{"compound": "Dy2GeN5Ta", "space_group": "No. 36", "method": "r2SCAN", "cell volume (36 atoms) [Å³]": 432.7}
{"compound": "Br2CsGeI", "space_group": "No. 123", "method": "PBE", "volume of the unit cell [Å³]": 189.9, "number of formula units Z": 1}
{"compound": "PbZrO3 (lead(II) zirconate)", "space_group": "No. 99", "method": "PBE", "unit-cell volume (5 atoms) [Å³]": 74.87}
{"compound": "NOF3", "space_group": "Pnma", "method": "HSE06+D3", "unit cell volume (20 atoms) [Å³]": 319.4}
{"compound": "AsC2InV4", "space_group": "No. 187", "method": "PBEsol", "unit cell volume [Å³]": 97.95, "number of formula units Z": 1}
{"compound": "Ni2Al", "space_group": "Cmc21", "method": "EAM (force field)", "remark": "doubtful: it relaxed to a cell whose proportions differ from the given one's by over 8%", "conventional cell volume (12 atoms) [Å³]": 153.8}
{"compound": "GeSi2", "space_group": "No. 119", "method": "GFN1-xTB (tight binding)", "cell volume V [Å³]": 273.0, "number of formula units Z": 4}
{"compound": "O8PbSn3", "space_group": "No. 71", "method": "SevenNet-l3i5 (machine-learned potential)", "unit cell volume [Å³]": 314.9, "number of atoms in the cell": 24}
{"compound": "SbScSe3", "space_group": "No. 160", "method": "rVV10", "unit-cell volume (hexagonal axes, 15 atoms) [Å³]": 396.7}
{"compound": "IrPtTe3", "space_group": "No. 166", "method": "vdW-DF3-opt2", "unit cell volume (hexagonal axes) [Å³]": 715.2, "number of formula units Z": 6, "volume per atom [Å³]": 23.84}
{"compound": "Cu3Au-type Ir3Zr", "method": "r2SCAN", "unit cell volume (Z = 1) [Å³]": 62.09}
{"compound": "SrZrSb2", "space_group": "R-3m", "method": "PET-MAD-S 1.6 (machine-learned potential)", "conventional cell volume (hexagonal axes) [Å³]": 363.3, "number of formula units Z": 3}